First-principles data

Task: estimate the DFT-PBEsol result for LiZr3NiPt2AlSn2 in Imm2.
Answer: volume of the unit cell (20 atoms) 365.2 Å³

Task: estimate the DFT-PBE result for AlB2P3 in P3m1.
Answer: volume of the conventional unit cell 87.55 Å³, number of atoms in the cell 6 and volume per atom 14.59 Å³

Task: estimate the SevenNet-l3i5 (machine-learned potential) result for TiIrGe in Pnma.
Answer: cell volume (12 atoms) 186.8 Å³ and volume per atom 15.56 Å³

Task: estimate the DFT-r2SCAN result for Ba10O in P-4.
Answer: unit-cell volume (11 atoms) 706.3 Å³ and volume per atom 64.21 Å³

Q: What does DFT-r2SCAN give for GeSi6C7 in R3m?
A: The unit-cell volume (hexagonal axes) is 443.2 Å³ and the number of atoms in the cell is 42.

Task: estimate the DFT-r2SCAN result for defect chalcopyrite cadmium indium selenide in I-4.
Answer: volume of the unit cell 411.5 Å³ and number of atoms in the cell 14

Task: estimate the DFT-PBEsol result for ordered InP0.75Sb0.25 in Amm2.
Answer: conventional cell volume 441.0 Å³ and number of atoms in the cell 16

Task: estimate the DFT-r2SCAN result for SrSb2 in P2_1/m.
Answer: unit cell volume 195.7 Å³, number of formula units Z 2 and volume per atom 32.62 Å³

Q: What does DFT-r2SCAN give for Sr2AgAuPSb in Cm?
A: The unit-cell volume (Z = 4) is 622.9 Å³.

Task: estimate the PET-OMat-S (machine-learned potential) result for YRu2GaC in Cmcm.
Answer: volume of the unit cell 317.7 Å³ and number of atoms in the cell 20

Q: What does DFT-r2SCAN give for Pb3Ru3O10 in P-3m1?
A: The unit-cell volume is 822.4 Å³, the number of atoms in the cell is 64 and the volume per atom is 12.85 Å³.

Task: estimate the DFT-r2SCAN result for cubic double perovskite cesium silver indium bromide.
Answer: unit cell volume 1355 Å³ and number of atoms in the cell 40

Q: What does DFT-r2SCAN give for Ta2NbW5 in Fmm2?
A: The cell volume is 529.1 Å³ and the number of formula units Z is 4.

Q: What does DFT-PBE give for Ca2F3Cl in R3m?
A: The conventional cell volume (hexagonal axes) is 314.0 Å³, the number of formula units Z is 3 and the volume per atom is 17.45 Å³.

Task: estimate the DFT-r2SCAN result for gold dioxide in Fd-3m.
Answer: cell volume V 780.0 Å³ and number of formula units Z 16

Task: estimate the DFT-PBEsol result for CsKTl2Pb2 in P4mm.
Answer: volume of the conventional unit cell (6 atoms) 229.8 Å³

Q: What does r2SCAN+D4 give for rock-salt germanium monosulfide in Fm-3m?
A: The conventional cell volume (8 atoms) is 154.8 Å³.

Q: What does PBE+D3(BJ) give for silver carbonate in P6_3/mmc?
A: The unit cell volume is 164.0 Å³ and the number of atoms in the cell is 12.

Q: What does PBE0 give for molybdenum pentafluoride in C2/m (remark: it relaxed far from the starting structure)?
A: The unit cell volume (Z = 8) is 927.8 Å³.

Task: estimate the DFT-r2SCAN result for Mg-Tschermak orthopyroxene (MgAl2SiO6).
Answer: unit cell volume 799.2 Å³, number of atoms in the cell 80 and volume per atom 9.990 Å³

Q: What does r2SCAN+D3 give for BiMg2VO6 in Pnma?
A: The conventional cell volume is 520.4 Å³ and the number of atoms in the cell is 40.

Q: What does DFT-r2SCAN give for CsBiN in C2/m?
A: The volume of the conventional unit cell (12 atoms) is 455.3 Å³ and the volume per atom is 37.94 Å³.

Task: estimate the DFT-PBEsol result for ordered In0.5Al0.5Sb0.5As0.5 in P3m1.
Answer: unit cell volume 114.7 Å³ and number of atoms in the cell 4

Task: estimate the WC result for CuPt-ordered Ga0.5Al0.5As.
Answer: volume of the conventional unit cell (hexagonal axes, 12 atoms) 275.8 Å³ and volume per atom 22.99 Å³

Task: estimate the LAK result for ordered Mg0.5Zn0.5SiP2 in I-4.
Answer: unit-cell volume (16 atoms) 324.0 Å³

Q: What does rVV10 give for CH4N2Se in P-42_1m?
A: The unit cell volume is 215.6 Å³ and the number of atoms in the cell is 16.

Q: What does DFT-PBEsol give for WNiAl10 in P312?
A: The unit cell volume (12 atoms) is 179.4 Å³.

Task: estimate the DFT-PBEsol result for Zn2CdHgTe3Se in Cm.
Answer: volume of the conventional unit cell 472.5 Å³ and number of formula units Z 2

Task: estimate the optPBE-vdW result for ordered CsLi2P0.5Sb0.5 in Pmm2.
Answer: unit cell volume 229.5 Å³, number of atoms in the cell 8 and volume per atom 28.68 Å³

Task: estimate the DFT-PBE result for ScIn2Al2GaN6 in Cm.
Answer: conventional cell volume (24 atoms) 315.9 Å³

Q: What does MACE-MPA-0 (machine-learned potential) give for TaNb3P4 in P1?
A: The volume of the conventional unit cell is 124.2 Å³, the number of formula units Z is 1 and the volume per atom is 15.52 Å³.

Q: What does MACE-MPA-0 (machine-learned potential) give for Hf4NbC5 in I4/mmm?
A: The volume of the unit cell is 246.3 Å³ and the number of formula units Z is 2.